First-principles data

Compound	Symmetry	Functional	Result
SbS2	C2/m, No. 12	r2SCAN+D3(BJ)	cell volume V 300.6 Å³; number of atoms in the cell 12; volume per atom 25.05 Å³
ZnPb2HgTe4	C2/m, No. 12	PBEsol	cell volume 460.6 Å³; number of formula units Z 2; volume per atom 28.79 Å³
Ag2CdPd4	Immm, No. 71	SevenNet-0 (machine-learned potential)	unit-cell volume (14 atoms) 234.6 Å³
OsOCl2	Immm, No. 71	vdW-DF-cx	unit cell volume (Z = 2) 142.0 Å³; volume per atom 17.75 Å³
NbSrBaO4	I4mm, No. 107	r2SCAN	unit cell volume (14 atoms) 215.0 Å³
Fe2ZrSi2	I4/mmm	PBEsol	unit-cell volume (Z = 2) 134.3 Å³
BaTe4	P2_1/c, No. 14	r2SCAN	cell volume V 742.0 Å³; number of formula units Z 4; volume per atom 37.10 Å³
HfAl2SrO6	R32, No. 155	optB88-vdW	volume of the unit cell (hexagonal axes) 313.9 Å³; number of formula units Z 3
TiYBaN3	C2/c, No. 15	HSEsol	volume of the conventional unit cell 365.3 Å³; number of formula units Z 4
CaBaO4	P21/c	r2SCAN+D4	volume of the unit cell 179.9 Å³; number of formula units Z 2; volume per atom 14.99 Å³
C2F6Br5SeTa	Cmc21	PET-MAD-S 1.6+D3(BJ) (machine-learned potential)	volume of the unit cell 1399 Å³; number of formula units Z 4
AlAuS2	C2, No. 5	PBEsol	volume of the unit cell 344.5 Å³; number of formula units Z 4